Computed values

r2SCAN predicts that Hf7O16Ti (space group P-1, triclinic) (at 600 K) has a third-order force as a percentage of the second-order force for classical thermal displacements of 17 and a percent 4-phonon contribution to τ⁻¹ of heat-carrying phonons of 9. PBEsol predicts that H6LiNa2Rh (space group P-3m1, trigonal) has a wavenumber of the lowest-lying optical phonon at the Brillouin zone centre (negative if imaginary) of 133.5 1/cm. r2SCAN predicts that BaIn2Pt2 (space group I4/mmm, tetragonal) has a DOS at EF with SOC of 0.56 per eV per atom. r2SCAN+U+rVV10 predicts that MnMoO4 (space group R-3) has a magnetic moment of 0.0 μB per atom. r2SCAN predicts that Li2MnS4Zr (space group P2/m, monoclinic) has a conduction-band effective mass of 0.57 m_e. PBEsol gives BaCdO6SrTe (space group Cm, monoclinic) (on the lattice of BaSrZnTeO6) an average ε∞ of 4.426 and a direction-averaged n(0) of 2.104. r2SCAN gives amorphous CoZrBP alloy (atomic ratio Co:Zr:B:P = 60:15:5:20) (remark: a learned potential made the glass) a harmonic specific heat at 100 K of 0.218 J/g·K, a harmonic specific heat at 150 K of 0.301 J/g·K, a harmonic specific heat at 200 K of 0.349 J/g·K, a harmonic specific heat at 250 K of 0.378 J/g·K, a harmonic specific heat at 300 K of 0.397 J/g·K and a harmonic specific heat at 400 K of 0.417 J/g·K. DD-RSH-CAM predicts that substitutional Al on the Y site (Al_Y) in cubic O3Y2 (site 8a at 0 0 0) has a (3+/2+) defect level above the top of the valence band of 1.61 eV, a (3+/2+) defect level below the bottom of the conduction band of 5.45 eV, a (2+/0) defect level above the top of the valence band of 2.16 eV and a (2+/0) defect level below the bottom of the conduction band of 4.90 eV.